At the r²SCAN+D3(BJ) level, YBiO₂I₂ (space group P4mm, #99) shows a volume of the conventional unit cell of 144.8 Å³ and a number of formula units Z of 1.